Simulation summary

GaAlGe2Te2 in R3m by a fit to the RPA's screening (on r2SCAN's bands) => range-separation parameter of the model dielectric function 1.14 Å⁻¹